With DFT (r2SCAN), we obtain for In1 Pd1 Pr1 (P-62m) a minimum palladium–indium bond distance d_min of 2.80 Å and a minimum praseodymium–palladium bond distance d_min of 3.10 Å.

Calculations on K2Rh3S4 (Fmmm) with DFT (r2SCAN) yield a minimum rhodium–sulfur bond distance d_min of 2.32 Å and a minimum potassium–sulfur bond distance d_min of 3.45 Å.

With r2SCAN+rVV10, we obtain for Cs3 La3 S8 U1 (R-3m) a minimum uranium–sulfur bond distance d_min of 2.74 Å, a minimum lanthanum–sulfur bond distance d_min of 2.89 Å and a minimum cesium–sulfur bond distance d_min of 3.52 Å.

With r2SCAN+rVV10, we obtain for CaSO4·2H2O gypsum a minimum hydrogen–oxygen bond distance d_min of 0.97 Å, a minimum sulfur–oxygen bond distance d_min of 1.48 Å and a minimum calcium–oxygen bond distance d_min of 2.32 Å.